DFT results

Within DFT (r2SCAN), Ti4C3N (Pm-3m) is found to have a critical temperature T_c (Coulomb pseudopotential μ* = 0.10) of 0.98 K and a critical temperature T_c (Coulomb pseudopotential μ* = 0.16) of 0.00 K.
TaW7 (P4/mmm) was studied in PBEsol+SOC, where its critical temperature T_c (Coulomb pseudopotential μ* = 0.10) equals 0.00 K and its critical temperature T_c (Coulomb pseudopotential μ* = 0.16) equals 0.00 K.
Within DFT (r2SCAN), FeB-type TiSi (Pnma) is found to have a critical temperature T_c (Coulomb pseudopotential μ* = 0.10) of 0.00 K and a critical temperature T_c (Coulomb pseudopotential μ* = 0.16) of 0.00 K.
Li2CdSn (Fm-3m) was studied in DFT (r2SCAN), where its critical temperature T_c (Coulomb pseudopotential μ* = 0.10) equals 3.8 K and its critical temperature T_c (Coulomb pseudopotential μ* = 0.16) equals 2.4 K.
Within DFT (r2SCAN), CaPd2Al3 (P6/mmm) is found to have a critical temperature T_c (Coulomb pseudopotential μ* = 0.10) of 0.33 K and a critical temperature T_c (Coulomb pseudopotential μ* = 0.16) of 0.00 K.
NiIr8 (I4/mmm) was studied in DFT (r2SCAN), where its critical temperature T_c (Coulomb pseudopotential μ* = 0.10) equals 1.7 K and its critical temperature T_c (Coulomb pseudopotential μ* = 0.16) equals 0.41 K.
Within DFT (r2SCAN), Sc4RuZnGa2 (R-3m) is found to have a critical temperature T_c (Coulomb pseudopotential μ* = 0.10) of 0.00 K and a critical temperature T_c (Coulomb pseudopotential μ* = 0.16) of 0.00 K.
C15 HfW2 was studied in PBEsol+SOC, where its critical temperature T_c (Coulomb pseudopotential μ* = 0.10) equals 0.00 K and its critical temperature T_c (Coulomb pseudopotential μ* = 0.16) equals 0.00 K.